Calculated properties

Calculations on GeSi3 (space group P3m1) with GFN1-xTB (tight binding) yield a volume of the unit cell of 90.24 Å³ and a number of formula units Z of 1.
Calculations on Cu2As4S3Cl2 (space group P2_1/m) with r2SCAN+rVV10 yield a conventional cell volume (Z = 2) of 487.1 Å³ and a volume per atom of 22.14 Å³.
Calculations on CaPt2Ge2 (space group P4/nmm) with r2SCAN yield a cell volume of 187.4 Å³ and a number of formula units Z of 2.
With PBEsol, we obtain for Na2SeO3 (space group P321) a unit-cell volume (Z = 2) of 171.3 Å³.